r2SCAN+U gives CaZnFe(AsO4)2(O2) (space group P-1) a C24 of -17.9 GPa, a C25 of -8.8 GPa, a C26 of 14.1 GPa, a C35 of 6.2 GPa and a C36 of 7.6 GPa.
r2SCAN+rVV10 predicts that Ba8Rh2O (space group C2/m) has a C11 of 30.8 GPa, a C12 of 14.9 GPa, a C13 of 4.7 GPa, a C22 of 28.4 GPa, a C23 of 7.7 GPa and a C33 of 23.4 GPa.
r²SCAN gives YSc5P6 (space group C2/m) a C46 of 17.2 GPa.
r²SCAN gives KNdW2O8 (space group C2/m) a C46 of 0.7 GPa.
r²SCAN gives NiZnAs (space group F-43m) a C11 of 150 GPa, a C12 of 97.6 GPa and a C44 of 35.7 GPa.
r²SCAN predicts that Bi2MgSnO6 (space group P21/c) has a C44 of 90.9 GPa, a C55 of 80.6 GPa, a C66 of 56.4 GPa, a C15 of 1.2 GPa, a C25 of 0.9 GPa and a C35 of -2.7 GPa.
r²SCAN predicts that Ta3Se4 (space group C2/m) has a C44 of 71.3 GPa, a C55 of 60.7 GPa, a C66 of 62.5 GPa, a C15 of -6.8 GPa, a C25 of 22.4 GPa and a C35 of 19.3 GPa.
r²SCAN predicts that GdPd2Ge (space group Pnma) has a C44 of 31.3 GPa, a C55 of 53.9 GPa and a C66 of 46.7 GPa.
r²SCAN predicts that alpha-indium iodate has a C11 of 61.1 GPa, a C12 of 24.4 GPa, a C13 of 22.8 GPa, a C33 of 24.8 GPa and a C44 of 18.0 GPa.
r²SCAN predicts that Mg6AuGa5 (space group Cmmm) has a C11 of 93.3 GPa, a C12 of 24.8 GPa, a C13 of 60.6 GPa, a C22 of 92.6 GPa, a C23 of 59.5 GPa and a C33 of 53.2 GPa.
r2SCAN+rVV10 predicts that C18H12N2O4 (space group P-1) has a C24 of 0.8 GPa, a C25 of 0.6 GPa, a C26 of -1.3 GPa, a C34 of -0.5 GPa, a C35 of 4.3 GPa and a C36 of 1.4 GPa.
r2SCAN+rVV10 and r2SCAN gives Sn3GeS4 (space group Pm) a C11 of 37.7 GPa, a C12 of 34.8 GPa, a C13 of 17.3 GPa, a C22 of 87.1 GPa, a C23 of 16.6 GPa and a C33 of 51.7 GPa.
r²SCAN predicts that Sr2Pd6AlAs (space group R-3m) has a C11 of 139 GPa, a C12 of 68.0 GPa, a C13 of 75.2 GPa, a C33 of 100 GPa, a C44 of 14.1 GPa and a C14 of -8.6 GPa.
r²SCAN gives ditellurium pentoxide (space group P21) a C11 of 190 GPa, a C12 of 68.0 GPa, a C13 of 4.5 GPa, a C22 of 135 GPa, a C23 of 6.0 GPa and a C33 of 79.7 GPa.
r2SCAN+rVV10 gives LaYS3 (space group P21/m) a C46 of 2.3 GPa.
r²SCAN gives Ge5Se4S (space group C2/m) a C44 of 43.6 GPa, a C55 of 56.5 GPa, a C66 of 72.5 GPa, a C15 of -8.5 GPa, a C25 of -18.2 GPa and a C35 of 27.6 GPa.
r2SCAN+rVV10 gives InBi (space group I4/m) a C16 of -0.6 GPa.
r²SCAN gives La4Ti3O12 (space group P-1) a C24 of -3.6 GPa, a C25 of 2.4 GPa, a C26 of 4.7 GPa, a C34 of -8.7 GPa, a C35 of 8.2 GPa and a C36 of -1.2 GPa.
r²SCAN gives half-Heusler ScPdBi a C11 of 141 GPa, a C12 of 74.3 GPa and a C44 of 47.7 GPa.
r2SCAN+rVV10 predicts that C10H24GaN3 (space group P-1) has a C44 of 9.3 GPa, a C55 of 5.7 GPa, a C66 of 6.9 GPa, a C14 of 0.0 GPa, a C15 of 0.9 GPa and a C16 of 0.7 GPa.
r2SCAN+rVV10 gives C10H14O3 (space group P21) a C44 of 3.3 GPa, a C55 of 7.5 GPa, a C66 of 4.2 GPa, a C15 of 0.4 GPa, a C25 of -1.0 GPa and a C35 of 0.4 GPa.
r2SCAN+rVV10 predicts that BaTe6 (space group P21/m) (remark: elastically unstable) has a C46 of -4.8 GPa.
r²SCAN gives CaP4O11 (space group P21/c) a C46 of 0.3 GPa.
r2SCAN+rVV10 predicts that C14H8Cl2 (space group P-1) has a C44 of 5.9 GPa, a C55 of 5.5 GPa, a C66 of 3.2 GPa, a C14 of -0.4 GPa, a C15 of 0.5 GPa and a C16 of -0.9 GPa.
r²SCAN predicts that CaSc2Mg (space group P4mm) has a C11 of 68.3 GPa, a C12 of 10.3 GPa, a C13 of 34.8 GPa, a C33 of 47.4 GPa, a C44 of 37.9 GPa and a C66 of 16.5 GPa.
r²SCAN gives Fe3Ni4Ir (space group C2/m) a C11 of 356 GPa, a C12 of 170 GPa, a C13 of 127 GPa, a C22 of 272 GPa, a C23 of 190 GPa and a C33 of 335 GPa.
r2SCAN+rVV10 and r2SCAN predicts that AgGaP2S6 (space group C2) has a C46 of -1.5 GPa.
r²SCAN gives La4N3F (space group Cmmm) a C44 of 50.7 GPa, a C55 of 75.5 GPa and a C66 of 48.8 GPa.
r²SCAN predicts that Sc2Pd4Sn3 (space group P-3m1) has a C11 of 171 GPa, a C12 of 105 GPa, a C13 of 73.1 GPa, a C33 of 209 GPa, a C44 of 11.9 GPa and a C14 of 17.4 GPa.
r²SCAN predicts that Li3Pr2(BO3)3 (space group P21/c) has a C44 of 42.6 GPa, a C55 of 38.5 GPa, a C66 of 52.0 GPa, a C15 of -0.7 GPa, a C25 of -3.4 GPa and a C35 of 0.1 GPa.
r2SCAN+U gives Ba2LaTi3O9 (space group Cmmm) a C44 of 109 GPa, a C55 of 109 GPa and a C66 of 96.2 GPa.
r²SCAN gives Sc4COS2 (space group P2/m) a C11 of 250 GPa, a C12 of 68.4 GPa, a C13 of 76.0 GPa, a C22 of 259 GPa, a C23 of 76.2 GPa and a C33 of 246 GPa.